Formula & Symmetry & Functional & Result \\
\hline
antiperovskite Sr3SnO & - & N12 & volume of the unit cell 132.5 Å³; number of formula units Z 1 \\
orthorhombic Pb3Si5 & Pmm2, no. 25 & GGA-PBE & volume of the conventional unit cell (8 atoms) 219.5 Å³ \\
alpha-copper indium selenide & - & r2SCAN+rVV10 & volume of the unit cell (16 atoms) 387.4 Å³; volume per atom 24.21 Å³ \\
triclinic (PH2Cl)(PCl3)(POCl3)·H2O & P1, no. 1 & r2SCAN+rVV10 & unit cell volume (Z = 1) 351.4 Å³ \\
orthorhombic YbPtIn & Pnma, no. 62 & GGA-PBE & unit cell volume 268.6 Å³; number of formula units Z 4 \\
monoclinic W2MoGeSi5 & Cm, no. 8 & PET-MAD-S 1.6 (machine-learned potential) & volume of the unit cell 244.7 Å³; number of atoms in the cell 18 \\
monoclinic MgSn5O6 & Cm, no. 8 & MACE-MPA-0 (machine-learned potential) & volume of the unit cell 449.7 Å³; number of atoms in the cell 24 \\
tetragonal Zr5Au3 & P4/mmm, no. 123 & r²SCAN & unit cell volume (Z = 1) 166.2 Å³ \\